Computed values

KYS$_2$ [P-3m1, trigonal] by HSE06 hybrid DFT -> volume of the unit cell (4 atoms) 104.9 Å³
MoV$_2$C$_2$ [R-3m, rhombohedral] by DFT (PBEsol) -> volume of the unit cell (hexagonal axes) 157.5 Å³, number of formula units Z 3, volume per atom 10.50 Å³
OsSbS [P2$_1$/c, monoclinic] by r2SCAN meta-GGA -> volume of the unit cell (12 atoms) 223.9 Å³
GeS$_2$ (germanium disulfide) [Pnnm, orthorhombic] by MACE-MPA-0 (machine-learned potential) -> volume of the unit cell (6 atoms) 134.4 Å³